monoclinic C7H5CuN4S (P21/c, monoclinic) by r2SCAN+rVV10 => dNN(C–H) 1.08 Å, shortest N–N bond length 1.29 Å, dNN(C–N) 1.34 Å, shortest C–C bond length 1.39 Å, dNN(C–S) 1.71 Å, dNN(Cu–N) 1.96 Å
InTc3O12 (R3c) by DFT (r2SCAN) => dNN(Tc–O) 1.67 Å, dNN(In–O) 2.12 Å
hexagonal Zr2AsTe (P63/mmc, hexagonal) by DFT (r2SCAN) => dNN(Zr–As) 2.66 Å, dNN(Zr–Te) 3.03 Å
orthorhombic BaPtInSn2 (Imm2, orthorhombic) by DFT (r2SCAN) => dNN(Pt–Sn) 2.64 Å, dNN(Pt–In) 2.72 Å, dNN(Ba–Sn) 3.58 Å